DFT results

## YAu2 (Cmcm)
r²SCAN results
ε″ (interband, 3 eV): 5.3
ε″ (interband, 5 eV): 7.7

## Na2ZnSiO4 (Pc), holes
r2SCAN+SOC results
remark: The holes are so heavy that they may hop rather than move in bands, which the calculation assumes
Seebeck coefficient (1e+18 cm⁻³ doping, 600 K): 823 μV/K
Seebeck coefficient (1e+19 cm⁻³ doping, 600 K): 625 μV/K
Seebeck coefficient (1e+20 cm⁻³ doping, 600 K): 427 μV/K
Seebeck coefficient (1e+21 cm⁻³ doping, 600 K): 231 μV/K

## Zr2Cd (I4/mmm)
r²SCAN results
resistivity ρ at 300 K: 39.0 uOhm cm

## Fe2(HPO3)F2 (Pnma)
r2SCAN+U results
zz component of the Fe electric-field-gradient tensor in its principal axis system: 20.0 ×10²¹ V/m²
EFG asymmetry (Fe): 0.28
zz component of the H electric-field-gradient tensor in its principal axis system: 1.76 ×10²¹ V/m²
EFG asymmetry (H): 0.01
H quadrupolar coupling constant CQ (absolute value): 0.122 MHz
highest nuclear quadrupole resonance frequency of hydrogen: 0.092 MHz